| Compound | Space group | Case | Method | Lowest zone-center optical phonon frequency (negative if imaginary) [cm^-1] |
|---|---|---|---|---|
| B19 MoIr | Pmma | -3% uniaxial strain along [001] | GGA-PBEsol | 98.19 |
| Pt3RhCu2Al6 | I4mm, No. 107 | +2% isotropic strain within the (001) plane | PET-OMat-S (machine-learned potential) | 21.95 |